{"formula": "Sr4RhO6", "sg": "R-3c", "case": "neutral O vacancy, O-rich", "xc": "r2SCAN meta-GGA", "formation energy without structural relaxation [eV]": 4.21, "change in net magnetisation [μB]": -2}
{"formula": "Ni5SnTe2", "sg": "I4/mmm", "xc": "r2SCAN+rVV10", "3d orbital population per Ni atom (occupied states)": 8.9, "centroid of the occupied Ni 3d PDOS (EF = 0) [eV]": -2.12, "5s orbital population per Sn atom (occupied states)": 1.4, "centroid of the occupied Sn 5s PDOS (EF = 0) [eV]": -8.98, "5p orbital population per Sn atom (occupied states)": 3.1, "centroid of the occupied Sn 5p PDOS (EF = 0) [eV]": -4.71}
{"formula": "ZnV3O8", "sg": "Iba2", "xc": "r2SCAN+U and HSE06", "elastic constant C11 [GPa]": 206, "elastic constant C12 [GPa]": 103, "elastic constant C13 [GPa]": 84.1, "elastic constant C22 [GPa]": 194, "elastic constant C23 [GPa]": 89.0, "elastic constant C33 [GPa]": 158}
{"formula": "LiAl2SbTe2", "sg": "I-4m2", "xc": "r2SCAN+rVV10", "compression modulus [GPa]": 39}
{"formula": "Cs2PbZnCl6", "sg": "Fm-3m", "xc": "r2SCAN+rVV10 shifted to the HSE06 gap", "RI (long-wavelength limit)": 1.89, "electronic part of the relative permittivity (εel)": 3.56, "refractive index at 589 nm": 1.94, "constringence": 22, "direct optical absorption onset E_onset at 1 μm⁻¹ [eV]": 4.38, "calculated energy difference ΔE (absorption onset minus band gap) [eV]": 0.84}
{"formula": "Zr5Fe2Bi", "sg": "I4/mcm", "xc": "r2SCAN meta-GGA", "total magnetic moment per atom [μB/atom]": 0.0}
{"formula": "amorphous ZrO2-La2O3 (molar ratio 85.7:14.3)", "xc": "r2SCAN meta-GGA", "remark": "a learned potential made the glass", "static relative permittivity εr": 22.9}
{"formula": "SrCa2Ag", "sg": "P4/mmm", "xc": "r2SCAN meta-GGA", "Ca–Ag nearest-neighbor distance [angstrom]": 3.22, "shortest Sr–Sr distance [angstrom]": 3.82}
{"formula": "CaLa2ThN4", "sg": "I4/mmm", "xc": "r2SCAN meta-GGA", "E_f [eV/atom]": -1.6}
{"formula": "Y3SnSe2", "sg": "C2/c", "xc": "r2SCAN+rVV10", "N(EF) with SOC [per eV per atom]": 0.27}
{"formula": "RbGaCr2O8", "sg": "C2/m", "case": "V_O defect, Wyckoff 8j, x = 0.02, y = 0.25, z = 0.33", "xc": "r2SCAN with HSE06 band edges", "remark": "further charges may be stable", "ZPL energy for electron capture by the +2 charge state [eV]": 1.91, "free-to-bound emission peak (radiative electron capture, initial q = +2) [eV]": 1.28}
{"formula": "CoNiPd4", "sg": "Cmmm", "xc": "r2SCAN with spin–orbit coupling", "orbital moment μL of Co for b-axis magnetisation [μB]": 0.086, "orbital moment μL of Ni for b-axis magnetisation [μB]": 0.073, "Co orbital moment for magnetization along the a axis [μB]": 0.084, "Ni orbital moment for magnetization along the a axis [μB]": 0.077}
{"formula": "La3In2Sn", "sg": "P-3m1", "xc": "r2SCAN meta-GGA", "compression modulus [GPa]": 52}
{"formula": "Mg2SSe", "sg": "R-3m", "xc": "HSE06 hybrid DFT", "calculated band gap [eV]": 2.9}
{"formula": "Rb2ReBr5F", "sg": "I4mm", "xc": "r2SCAN+rVV10", "m*_DOS (electrons) [m_0]": 9.6, "Nc at 300 K [per cm³]": 7.5e+20, "spacing of the two lowest conduction bands in the spin channel of the CBM [eV]": 0.13, "effective mass (holes) [m_0]": 2.4, "hole density-of-states effective mass [m_0]": 3.4, "valence band effective density of states Nv at 300 K [per cm³]": 1.6e+20}
{"formula": "Fe(OH)Br", "sg": "C2/m", "xc": "HSE06 hybrid DFT", "calculated band gap [eV]": 3.9}
{"formula": "Zr3N2", "sg": "R-3m", "xc": "r2SCAN meta-GGA", "E_f [eV/atom]": -1.6}
{"formula": "AlAsO3", "sg": "R-3", "xc": "r2SCAN+rVV10", "effective mass of holes in the a–b plane [m_0]": 0.97, "hole mass parallel to the c-axis [m_0]": 2.8}
{"formula": "Ca8Ag2In", "sg": "Cm", "xc": "r2SCAN meta-GGA", "Drude plasma frequency [eV]": 2.30, "root mean square (RMS) electron velocity on the Fermi surface [×10⁵ m/s]": 2.82, "ρλ [×10⁻¹⁶ Ω m²]": 28.4, "minimum plasma frequency [eV]": 1.97, "plasma frequency along the direction where it is highest [eV]": 2.53, "ρλ product along the best axis [×10⁻¹⁶ Ω m²]": 24.3}
{"formula": "CsUO3F", "sg": "P2_1/m", "case": "at T = 300 K", "xc": "r2SCAN meta-GGA", "grain-interior phonon thermal conductivity parallel to a at 100 nm grain size [W/(m·K)]": 0.91, "b-axis κph within one 100 nm crystallite [W/(m·K)]": 2.5, "lattice thermal conductivity along the c axis within a single 100 nm grain [W/(m·K)]": 0.70}
{"formula": "trirutile-type Li2GeF6", "case": "Tm_Li defect", "xc": "DD-RSH-CAM", "remark": "4f levels left out", "ε(+2/0) − Ev [eV]": 9.14, "Ec − ε(+2/0) [eV]": 4.53, "ε(0/-2) − Ev [eV]": 10.80, "Ec − ε(0/-2) [eV]": 2.87}
{"formula": "AgCd2InS4", "sg": "I-42m", "xc": "HSE06 hybrid DFT", "lowest optical-branch frequency at the BZ center (negative for an imaginary mode) [cm⁻¹]": 47.54}
{"formula": "Zr4SnC2Sb", "sg": "P-6m2", "xc": "r2SCAN meta-GGA", "calculated E_gap with SO coupling [eV]": 0.00}
{"formula": "I-42d CdSiAs2(110) on F-43m GaAs(110)", "xc": "r2SCAN+rVV10 with dielectric-dependent hybrid r2SCAN band edges", "remark": "not checked against measurements", "VBO (CdSiAs2 relative to GaAs) [eV]": -0.18, "CBO (CdSiAs2 relative to GaAs) [eV]": 0.02}